HSE predicts that monoclinic CeGeKSe4 (P21, monoclinic) has an ε_∞ of 5.26, an optical refractive index of 2.29, a birefringence magnitude of 0.323, a reflectance R (hν < E_g) of 0.154 and an electronic dipole polarizability of 28.6 Å³ per formula unit.
r2SCAN and r2SCAN+rVV10 gives tetragonal F12SrV2 (P-4m2, tetragonal) (remark: has imaginary modes) an ε_∞ of 2.32, an optical refractive index of 1.52, a birefringence magnitude of 0.014, a reflectance R (hν < E_g) of 0.043, an electronic dipole polarizability of 16.0 Å³ per formula unit and an ω_LO,max of 825 cm-1.
HSE gives orthorhombic CaP4Sr2 (Fdd2, orthorhombic) an ε_∞ of 7.96, an optical refractive index of 2.82, a birefringence magnitude of 0.277, a reflectance R (hν < E_g) of 0.227 and an electronic dipole polarizability of 28.8 Å³ per formula unit.
As measured, NdBO3 (Pnma) has a refractive index of 1.903 (at 589 nm, greatest principal value). r²SCAN gives NdBO3 (Pnma) an ε_∞ of 3.56, an ionic dielectric constant of 9.96, an optical refractive index of 1.89, a birefringence magnitude of 0.095, a reflectance R (hν < E_g) of 0.094 and an electronic dipole polarizability of 6.45 Å³ per formula unit.
r²SCAN gives BaSr2AlO4F (I4/mcm) an ε_∞ of 3.30, an ionic dielectric constant of 10.0, an optical refractive index of 1.82, a birefringence magnitude of 0.022, a reflectance R (hν < E_g) of 0.084 and an electronic dipole polarizability of 13.8 Å³ per formula unit.
Measurements on CuSeO3·2H2O (P212121) find a refractive index of 1.732 (chalcomenite, at 589 nm). HSE gives CuSeO3·2H2O (P212121) an ε_∞ of 2.90, an optical refractive index of 1.70, a birefringence magnitude of 0.024, a reflectance R (hν < E_g) of 0.068 and an electronic dipole polarizability of 10.3 Å³ per formula unit.
HSE gives ZnTiF6 (R-3) an ε_∞ of 2.38, an optical refractive index of 1.54, a birefringence magnitude of 0.012, a reflectance R (hν < E_g) of 0.046 and an electronic dipole polarizability of 7.78 Å³ per formula unit.
r2SCAN and r2SCAN+rVV10 predicts that tetragonal Al2GeTe4 (I-4, tetragonal) has an ε_∞ of 9.28, an ionic dielectric constant of 3.40, an optical refractive index of 3.05, a birefringence magnitude of 0.307, a reflectance R (hν < E_g) of 0.256 and an electronic dipole polarizability of 40.8 Å³ per formula unit.
HSE predicts that monoclinic AsGe2P3Zn2 (C2, monoclinic) has an ε_∞ of 10.2, an optical refractive index of 3.20, a birefringence magnitude of 0.043, a reflectance R (hν < E_g) of 0.274 and an electronic dipole polarizability of 29.5 Å³ per formula unit.
HSE gives orthorhombic Al2Ga2O9Sb2 (Pbam, orthorhombic) an ε_∞ of 3.80, an optical refractive index of 1.95, a birefringence magnitude of 0.058, a reflectance R (hν < E_g) of 0.104 and an electronic dipole polarizability of 21.0 Å³ per formula unit.
r2SCAN and r2SCAN+rVV10 gives triclinic NaMg2(SO3)2(OH)·H2O (P-1, triclinic) an ε_∞ of 2.53, an ionic dielectric constant of 3.60, an optical refractive index of 1.59, a birefringence magnitude of 0.072, a reflectance R (hν < E_g) of 0.052 and an electronic dipole polarizability of 14.0 Å³ per formula unit.
r2SCAN and r2SCAN+rVV10 predicts that monoclinic iodosyl sulfate (SI2O6) (C2/c, monoclinic) has an ε_∞ of 4.82, an ionic dielectric constant of 21.9, an optical refractive index of 2.19, a birefringence magnitude of 0.722, a reflectance R (hν < E_g) of 0.140 and an electronic dipole polarizability of 19.1 Å³ per formula unit.
HSE predicts that monoclinic Li2MnO7P2 (P21/c, monoclinic) has an ε_∞ of 2.59, an optical refractive index of 1.61, a birefringence magnitude of 0.015, a reflectance R (hν < E_g) of 0.055 and an electronic dipole polarizability of 11.0 Å³ per formula unit.
HSE gives trigonal O6SiSrTe (P312, trigonal) an ε_∞ of 3.04, an optical refractive index of 1.74, a birefringence magnitude of 0.133, a reflectance R (hν < E_g) of 0.074 and an electronic dipole polarizability of 11.2 Å³ per formula unit.
r²SCAN gives triclinic BaH2O14P4Si (P-1, triclinic) an ε_∞ of 2.58, an ionic dielectric constant of 4.57, an optical refractive index of 1.61, a birefringence magnitude of 0.047, a reflectance R (hν < E_g) of 0.054 and an electronic dipole polarizability of 21.2 Å³ per formula unit.
HSE predicts that cubic Cr4NiS8Zn (F-43m, cubic) has an ε_∞ of 8.22, an optical refractive index of 2.87, a birefringence magnitude of 0.000, a reflectance R (hν < E_g) of 0.233 and an electronic dipole polarizability of 41.3 Å³ per formula unit.
r²SCAN predicts that YP5O14 (C2/c) has an ε_∞ of 2.56, an ionic dielectric constant of 3.25, an optical refractive index of 1.60, a birefringence magnitude of 0.017, a reflectance R (hν < E_g) of 0.053 and an electronic dipole polarizability of 21.0 Å³ per formula unit.
HSE predicts that orthorhombic C2InLiN4 (Pbcn, orthorhombic) has an ε_∞ of 3.64, an optical refractive index of 1.91, a birefringence magnitude of 0.562, a reflectance R (hν < E_g) of 0.097 and an electronic dipole polarizability of 10.6 Å³ per formula unit.
r2SCAN+U and HSE06 predicts that LiNbO3-type FeO3Sc (R3c, rhombohedral) has an ε_∞ of 4.93, an ionic dielectric constant of 15.4, an optical refractive index of 2.22, a birefringence magnitude of 0.066, a reflectance R (hν < E_g) of 0.144 and an electronic dipole polarizability of 7.37 Å³ per formula unit.
HSE predicts that tetragonal CaCu2Se4Si (I-42m, tetragonal) has an ε_∞ of 6.23, an optical refractive index of 2.50, a birefringence magnitude of 0.045, a reflectance R (hν < E_g) of 0.183 and an electronic dipole polarizability of 28.0 Å³ per formula unit.
r²SCAN gives LaBiCu2O2S2 (P4mm) an ε_∞ of 8.62, an ionic dielectric constant of 28.4, an optical refractive index of 2.94, a birefringence magnitude of 0.206, a reflectance R (hν < E_g) of 0.242 and an electronic dipole polarizability of 22.6 Å³ per formula unit.
r²SCAN gives Cs2LiVO4 (Cmc21) an ε_∞ of 2.95, an ionic dielectric constant of 4.89, an optical refractive index of 1.72, a birefringence magnitude of 0.018, a reflectance R (hν < E_g) of 0.070 and an electronic dipole polarizability of 14.2 Å³ per formula unit.
r2SCAN and r2SCAN+rVV10 gives SiP2S6 (R3) an ε_∞ of 6.49, an ionic dielectric constant of 3.63, an optical refractive index of 2.55, a birefringence magnitude of 0.635, a reflectance R (hν < E_g) of 0.190 and an electronic dipole polarizability of 28.5 Å³ per formula unit.
r²SCAN predicts that orthorhombic Bi3BrO4 (Pnna, orthorhombic) has an ε_∞ of 5.19, an ionic dielectric constant of 17.9, an optical refractive index of 2.28, a birefringence magnitude of 0.055, a reflectance R (hν < E_g) of 0.152 and an electronic dipole polarizability of 22.1 Å³ per formula unit.